First-principles data

With DFT-r2SCAN, we obtain for orthorhombic Ni3Cs2S4 (Fmmm, orthorhombic) an elastic constant (C11) of 77.5 GPa, an elastic constant (C12) of 31.9 GPa, an elastic constant (C13) of 13.1 GPa, an elastic constant (C22) of 76.7 GPa, an elastic constant (C23) of 10.3 GPa and an elastic constant (C33) of 20.4 GPa.
Calculations on orthorhombic ZrSm2S5 (Pnma, orthorhombic) with DFT-r2SCAN yield an electron effective mass of 0.71 electron masses.
With r²SCAN+D3(BJ), we obtain for HgGaBr4 (P-1) (at 4.5 GPa) a calculated smallest direct gap of 2.736 eV.
Calculations on orthorhombic RhSbS (Pca21, orthorhombic) with DFT-r2SCAN yield a highest phonon frequency of 354 cm-1, a mean phonon frequency of 214 cm-1, a Debye temperature of the mean phonon frequency of 411 K, a widest phonon gap of 29 cm-1, a zero point energy of 39.8 meV/atom and an isochoric specific heat at 298 K of 0.264 J/(g K).
Calculations on orthorhombic PtNaKP2 (Cmcm, orthorhombic) with r²SCAN shifted to the HSE06 gap yield a refractive index at long wavelengths of 3.18, an electronic permittivity of 10.1, a refractive index at 589 nm of 3.76, a birefringence at long wavelengths of 1.236, a birefringence at 589 nm of 1.207 and an onset of direct absorption at 1 per μm of 1.08 eV.
Calculations on tetragonal TiZrBa2N4 (P4mm, tetragonal) with DFT-r2SCAN yield a strongest Raman line of 779 cm-1, a strongest Raman line percent of area of 20, a strongest Raman line efficiency of 880 ×10⁻⁹ per cm per sr, a total Raman efficiency of 4500 ×10⁻⁹ per cm per sr and a mean electronic permittivity of 7.16.
Calculations on 2H-NbS2 (P63/mmc) with rev-vdW-DF2 yield a lowest optical phonon at the zone centre (negative if imaginary) of 30.87 cm⁻¹.
Calculations on ScInN2 (C2/m) with BLYP (remark: doubtful) yield a hole mass (harmonic mean over directions) of 0.603 m_e.
With r²SCAN+U+rVV10, we obtain for monoclinic MnCdRbBr5 (C2/c, monoclinic) a field gradient Vzz (Rb) of 3.56 ×10²¹ V/m², a field gradient's asymmetry (Rb) of 0.34, a quadrupole coupling size (Rb) of 11.5 MHz, a highest NQR line (Rb) of 5.85 MHz, a field gradient Vzz (Cd) of -7.97 ×10²¹ V/m² and a field gradient's asymmetry (Cd) of 0.45.
Calculations on InGaAs2(001) covered by AuGa with r²SCAN with HSE06 band edges (remark: this method failed its lab check) yield an electron barrier of 0.03 eV and a hole barrier of 0.49 eV.
Calculations on Y4Fe4In (C2/m) with DFT-r2SCAN yield a bulk modulus of 64 GPa.
With DFT-HSE06, we obtain for a P_{Sc} center in melt-quenched amorphous Sc–O (40 at.% Sc and 60 at.% O) (remark: this method failed its lab check; a learned potential made the glass) a standard deviation over sites of the transition level above valence band (+2/+1) of 0.17 eV, a standard deviation over sites of the transition level above valence band (+1/0) of 0.25 eV, a standard deviation over sites of the transition level above valence band (0/-1) of 0.34 eV and a standard deviation over sites of the transition level above valence band (+2/0) of 0.15 eV.
Calculations on a neutral W_{Mo} center (next to 8 W) in trigonal Mo3W4Nb2 (P-3m1, trigonal) (periodic cell with 36 atoms) with SOGGA yield a density of states within about 0.4 eV of the Fermi level of 0.471 states/eV per atom.
With r²SCAN+rVV10, we obtain for amorphous Sn74Zn26 oxide (remark: a learned potential made the glass) a density of 6.43 g/cm³.
Calculations on holes in orthorhombic Mo3Sc2O12 with DFT-HSE06 (remark: The holes are so heavy that they may hop rather than move in bands, which the calculation assumes) yield a Seebeck coefficient at 600 K (doping 1e+18 per cm³) of 795 μV/K, a Seebeck coefficient at 600 K (doping 1e+19 per cm³) of 596 μV/K, a Seebeck coefficient at 600 K (doping 1e+20 per cm³) of 399 μV/K and a Seebeck coefficient at 600 K (doping 1e+21 per cm³) of 205 μV/K.
With r²SCAN+rVV10, we obtain for trigonal NpKRbBr6 (P-31c, trigonal) a hole mass (along c) of 4.1 m_e.
With DFT-r2SCAN, we obtain for hexagonal Sn2Ga3PtCa3 (P-62m, hexagonal) (remark: metallic, and in good metals electrons carry most of the heat) a bulk over shear modulus of 1.58, a longitudinal sound speed of 4.22 km/s, a transverse sound speed of 2.47 km/s, a mean sound speed of 2.74 km/s, a Debye temperature of 289 K and a minimum lattice thermal conductivity of 0.64 W/(m K).
Calculations on orthorhombic Sn2Al2Ca2O9 (Pbcn, orthorhombic) with r²SCAN with HSE06 band edges yield a p type limit above valence band of 1.12 eV and a n type limit below conduction band of 0.14 eV.
Calculations on trigonal FeMn2C6As6 (P-31m, trigonal) with mBEEF yield a calculated band gap of 0.3 eV.
Calculations on monoclinic NaCs2AsO4 (P21/m, monoclinic) with DFT-r2SCAN yield an elastic constant (C46) of -1.6 GPa.
Calculations on orthorhombic Sn3CdO4 (Pmm2, orthorhombic) with DFT (LDA) yield a formation energy of -1.2 eV per atom.
With DFT-r2SCAN, we obtain for a neutral V_{Li} center in tetragonal In9Y5Li2 (P4/nmm, tetragonal) (Wyckoff 4f, x = 0.75, y = 0.25, z = 0.4, lithium-rich growth conditions) a unrelaxed formation energy of 0.92 eV.
With r²SCAN shifted to the HSE06 gap, we obtain for monoclinic PuPdBaS3 (P21/m, monoclinic) a refractive index at long wavelengths of 3.33, an electronic permittivity of 11.1, a refractive index at 589 nm of 2.20, a birefringence at long wavelengths of 1.080, a birefringence at 589 nm of 1.002 and an onset of direct absorption at 1 per μm of 0.96 eV.
Calculations on monoclinic Mg4Sr4SiGe3 (Pm, monoclinic) with DFT-PBEsol yield a formation energy of -0.5 eV per atom.
Calculations on Sc2PN (P4/mmm) with HSE12 (remark: without LO-TO splitting) yield a highest zone-center phonon of 453 cm⁻¹.
Calculations on monoclinic Hg2Ge2PAs3 (C2, monoclinic) (under biaxial strain of +0.5% in the (001) plane) with DFT-PBEsol yield an energy relative to the unstrained cell of 0.406 meV/atom and a mean in-plane stress, positive in tension of 0.603 GPa.
With DFT-r2SCAN, we obtain for hexagonal Al3Pd2La (P6/mmm, hexagonal) an electrons per atom (filled shells, Al 3p) of 2.2 and a band centre from the Fermi level (filled shells, Al 3p) of -3.11 eV.
Calculations on monoclinic Ru2YLa3 (C2/m, monoclinic) with DFT-r2SCAN yield an electrons per atom (filled shells, La 5d) of 2.2, a band centre from the Fermi level (filled shells, La 5d) of -1.77 eV, an electrons per atom (filled shells, La 4f) of 0.2, a band centre from the Fermi level (filled shells, La 4f) of -1.72 eV, an electrons per atom (filled shells, Y 4d) of 1.8 and a band centre from the Fermi level (filled shells, Y 4d) of -1.58 eV.
With r²SCAN+rVV10, we obtain for tetragonal Ca8As5P (I-4, tetragonal) a resistivity times mean free path along worst axis of 32.9 ×10⁻¹⁶ Ω m².
With DFT-r2SCAN, we obtain for SrMgSi (Pnma) a mean on site force constant (Sr) of 68 N/m, a mean on site force constant (Mg) of 68 N/m and a mean on site force constant (Si) of 80 N/m.
Calculations on a neutral V_{Te} center (site 1 of 4) in triclinic Ga8Te4Se3S (P1, triclinic) (32-atom simulation cell, with respect to the elemental phases) with DFT (LDA) (remark: doubtful: it includes the strain energy of another functional's geometry) yield a formation energy of 2.6 eV.
Calculations on Ti4InN2S (P-6m2) with DFT-r2SCAN yield a volume of 13 Å³ per atom.